Calculated properties

* C2/m GaTe(20-1) deposited on Fdd2 Ba3P4(110): r2SCAN+rVV10 with HSE06 band edges valence offset (film less substrate) -0.99 eV, conduction offset (film less substrate) -0.41 eV
* P-4m2 AlInAs2(100) [zincblende (110)] deposited on Fm-3m Rb2O(111): r2SCAN+rVV10 with HSE06 band edges valence offset (film less substrate) -0.473 eV, conduction offset (film less substrate) -1.82 eV
* Ia-3 Dy2O3(110) deposited on Ia-3 Lu2O3(110): r2SCAN+rVV10 with HSE06 band edges (remark: 4f levels left out) valence offset (film less substrate) -0.20 eV, conduction offset (film less substrate) -0.42 eV
* P-3m1 CaI2(0001) deposited on Pnnm RuSb2(110): r2SCAN+rVV10 with HSE06 band edges valence offset (film less substrate) -2.04 eV, conduction offset (film less substrate) 1.72 eV
* P-1 Te3SeO8(001) deposited on Pna21 ZnSiN2(100): r2SCAN+rVV10 with HSE06 band edges valence offset (film less substrate) -1.03 eV, conduction offset (film less substrate) -1.99 eV
* F-43m AlP(100) deposited on F-43m GaP(100), lattice match 2: r2SCAN+rVV10 with dielectric-dependent hybrid r2SCAN band edges valence offset (film less substrate) -0.71 eV; vs measured: the interface of AlP with GaP (zincblende): valence band offset 0.55 eV (GaP's edge is the higher)
* P42/nmc HfO2(001) deposited on P63mc ZnO(10-10): r2SCAN+rVV10 with HSE06 band edges valence offset (film less substrate) -1.11 eV, conduction offset (film less substrate) 2.67 eV; vs measured: the interface of HfO2 with ZnO: conduction band offset 2.29 eV (HfO2's edge is the higher)
* I-42d AgGaS2(101) deposited on I-42d CuInS2(101): HSE (remark: not checked against measurements) valence offset (film less substrate) -0.62 eV, conduction offset (film less substrate) 0.47 eV